At the r²SCAN level, YHfZn4 (Pmmm) shows an ε2^inter(3 eV) of 8.5 and an ε2^inter(5 eV) of 11.
According to r2SCAN, with independent particles, RhAgTe4 (P2/m) has a film k at 193 nm of 1.53 and an index of refraction of the film at 193 nm of 1.61.
At the PBEsol level, GeSi5 (R32) (remark: doubtful: the gap is so narrow that the bands may be inverted) shows an effective mass of electrons of 0.27 mₑ.
According to HSE06 with spin–orbit coupling, valence-band holes in Ge3Te2Se (C2/m) has a Seebeck coefficient (1e+18 cm⁻³ doping, 900 K) of 135 μV K⁻¹, a Seebeck coefficient (1e+19 cm⁻³ doping, 900 K) of 268 μV K⁻¹, a Seebeck coefficient (1e+20 cm⁻³ doping, 900 K) of 214 μV K⁻¹ and a Seebeck coefficient (1e+21 cm⁻³ doping, 900 K) of 92 μV K⁻¹.
According to r²SCAN, Sr6Cu2N (P21/c) has a per-atom electron population of the occupied Cu(3d) states of 9.9, an EF-referenced center of mass of the occupied Cu 3d partial DOS of -2.75 eV, a per-atom electron population of the occupied N(2p) states of 4.9 and an EF-referenced center of mass of the occupied N 2p partial DOS of -2.19 eV.
At the r2SCAN with HSE06 band edges level, an oxygen self-interstitial (O_{i}) in ordered In1.5Ga0.5O3 (Ia-3) shows a 0–0 transition energy for electron capture starting from charge state +1 of 1.82 eV, a dFC (electron capture, initial charge state +1) of 0.84 eV, an average vibrational quantum for electron capture by a centre of charge +1 of 59 meV, a lower bound on the Huang–Rhys factor S for electron capture in charge state +1 of 14.2, a classical nonradiative multiphonon (NMP) barrier for electron capture in charge state +1 of 0.29 eV and an emission maximum assuming radiative electron capture by a center of charge +1 of 0.98 eV.
At the r2SCAN with spin–orbit coupling level, Ru2FeAl (P4/mmm) shows a m_orb(Fe) for M ∥ c of 0.060 μB, an orbital magnetic moment of ruthenium with spins along the a axis of -0.006 μB and an orbital magnetic moment of iron with spins along the a axis of 0.051 μB.
At the CHGNet 0.3.0 (machine-learned potential) level, MoNbO4 (P-421m) (remark: doubtful: it relaxed to a cell whose proportions differ from the given one's by over 8%) shows a lowest ω_opt(Γ) (< 0 if imaginary) of 51.90 cm⁻¹.